DFT results

Ca₂Zn₂Al (Immm, no. 71)
functional: r²SCAN
bandwidth of hyperbolic dispersion: 0.00 eV
⟨ε_2^inter⟩ (800–2500 nm): 36

CaPtZn₂ (Cmcm, no. 63)
functional: r²SCAN
bandwidth of hyperbolic dispersion: 0.00 eV
⟨ε_2^inter⟩ (800–2500 nm): 40